Simulation summary

Crystal, Symmetry, Theory, Magnetic moment [μB per formula unit]
RbCuNiF6, #15, r2SCAN meta-GGA, 0.00
TaVCo2, #123, GGA-PBEsol, 0.69